First-principles data

r²SCAN+rVV10 gives AuSn3Se4 in I4/mmm a free-carrier plasma frequency of 3.89 eV, a root-mean-square Fermi velocity of 6.88 ×10⁵ m/s, a figure of merit ρ_0λ of 22.9 ×10⁻¹⁶ Ω m², a smallest principal plasma frequency of 3.75 eV, a largest intraband plasma frequency of 4.14 eV and a resistivity × MFP along the best axis of 20.6 ×10⁻¹⁶ Ω m².

DFT-r2SCAN predicts that CaGaSi in I4_1md has a free-carrier plasma frequency of 4.41 eV, a root-mean-square Fermi velocity of 6.79 ×10⁵ m/s, a figure of merit ρ_0λ of 17.6 ×10⁻¹⁶ Ω m², a smallest principal plasma frequency of 4.27 eV, a largest intraband plasma frequency of 4.48 eV and a resistivity × MFP along the best axis of 17.2 ×10⁻¹⁶ Ω m².

DFT-r2SCAN predicts that SrCaLa2 in R3m has a free-carrier plasma frequency of 1.56 eV, a root-mean-square Fermi velocity of 2.33 ×10⁵ m/s, a figure of merit ρ_0λ of 50.0 ×10⁻¹⁶ Ω m², a smallest principal plasma frequency of 1.55 eV, a largest intraband plasma frequency of 1.56 eV and a resistivity × MFP along the best axis of 49.9 ×10⁻¹⁶ Ω m².

DFT-r2SCAN predicts that Tc3Ir in P6_3/mmc has a free-carrier plasma frequency of 6.36 eV, a root-mean-square Fermi velocity of 4.73 ×10⁵ m/s, a figure of merit ρ_0λ of 6.53 ×10⁻¹⁶ Ω m², a smallest principal plasma frequency of 5.70 eV, a largest intraband plasma frequency of 7.49 eV and a resistivity × MFP along the best axis of 4.50 ×10⁻¹⁶ Ω m².

r²SCAN+rVV10 predicts that La2FeSi in R3m has a free-carrier plasma frequency of 1.35 eV, a root-mean-square Fermi velocity of 1.59 ×10⁵ m/s, a figure of merit ρ_0λ of 55.9 ×10⁻¹⁶ Ω m², a smallest principal plasma frequency of 0.79 eV, a largest intraband plasma frequency of 1.56 eV and a resistivity × MFP along the best axis of 45.3 ×10⁻¹⁶ Ω m².

DFT-r2SCAN predicts that Sc2FeCuC in P4/mmm has a free-carrier plasma frequency of 2.91 eV, a root-mean-square Fermi velocity of 3.82 ×10⁵ m/s, a figure of merit ρ_0λ of 23.8 ×10⁻¹⁶ Ω m², a smallest principal plasma frequency of 2.77 eV, a largest intraband plasma frequency of 3.16 eV and a resistivity × MFP along the best axis of 20.9 ×10⁻¹⁶ Ω m².

DFT-r2SCAN predicts that MgPd4 in I4/m has a free-carrier plasma frequency of 2.89 eV, a root-mean-square Fermi velocity of 2.09 ×10⁵ m/s, a figure of merit ρ_0λ of 15.8 ×10⁻¹⁶ Ω m², a smallest principal plasma frequency of 2.84 eV, a largest intraband plasma frequency of 2.91 eV and a resistivity × MFP along the best axis of 15.1 ×10⁻¹⁶ Ω m².

DFT-r2SCAN gives Hf2TiNi3PdAs4 in Pm a free-carrier plasma frequency of 1.10 eV, a root-mean-square Fermi velocity of 2.30 ×10⁵ m/s, a figure of merit ρ_0λ of 104 ×10⁻¹⁶ Ω m², a smallest principal plasma frequency of 0.92 eV, a largest intraband plasma frequency of 1.21 eV and a resistivity × MFP along the best axis of 85.2 ×10⁻¹⁶ Ω m².